{"compound": "ordered Mg0.75Cd0.25Te", "space_group": "P-43m", "method": "r²SCAN+rVV10", "specific heat at 300 K [J/(g K)]": 0.273}
{"compound": "O16Sr2Zr7", "space_group": "R-3", "method": "r2SCAN", "specific heat at 300 K [J/(g K)]": 0.459}
{"compound": "Gd3Ga5O12 garnet", "method": "r2SCAN", "specific heat at 300 K [J/(g K)]": 0.385}
{"compound": "cubic lanthanum oxide", "space_group": "Ia-3", "method": "r2SCAN", "specific heat at 300 K [J/(g K)]": 0.336}
{"compound": "perovskite yttrium scandate", "method": "r2SCAN", "specific heat at 300 K [J/(g K)]": 0.547}
{"compound": "Ba3CaO9Ru2", "space_group": "P-3m1", "method": "r2SCAN", "specific heat at 300 K [J/(g K)]": 0.389}
{"compound": "rock-salt ScN", "space_group": "Fm-3m", "method": "r2SCAN", "specific heat at 300 K [J/(g K)]": 0.648}